Calculated properties

When CoNi2Br6 [No. 12] is calculated with r2SCAN+U+rVV10, the density of states effective mass of holes is 5.5 m0, the effective density of states in the valence band at 300 K is 3.3e+20 cm⁻³ and the energy offset ΔE to the next same-spin valence band is 0.00 eV.
When AgBiO2 [P21/m] is calculated with r2SCAN+rVV10, the density of states effective mass of holes is 9.5 m0, the effective density of states in the valence band at 300 K is 7.3e+20 cm⁻³ and the E(VB) − E(VB−1) is 0.20 eV.
When LaPb6O7Br [No. 63] is calculated with r2SCAN+rVV10, the density of states effective mass of holes is 2.7 m0, the effective density of states in the valence band at 300 K is 1.1e+20 cm⁻³ and the E(VB) − E(VB−1) is 0.19 eV.
We ran r2SCAN+rVV10 on PdSe8Cl2 [No. 61] and found that its density of states effective mass of holes is 4.0 m0, its effective density of states in the valence band at 300 K is 2e+20 cm⁻³ and its E(VB) − E(VB−1) is 0.00 eV.